DFT results

At the r2SCAN+SOC level, Y2ZnC (P63/mmc, No. 194) shows an average DOS within approximately ±0.2 eV of the Fermi level of 0.928 states/eV per atom.